DFT results

wurtzite CuI; r2SCAN+rVV10; calculated non-polar reference's band gap: 1.47 eV
Pb₃ZrTi₂O₉ in Cm; r2SCAN; calculated non-polar reference's band gap: 2.48 eV
Sr₂LaTaN₄ in Pmn2₁; r2SCAN; calculated non-polar reference's band gap: 1.86 eV